PBEsol+DMFT predicts that CrRh4 (I4/m) (+0.5% uniaxial strain along [100]) has an electronic specific heat coefficient of 32.790 mJ/(mol K²).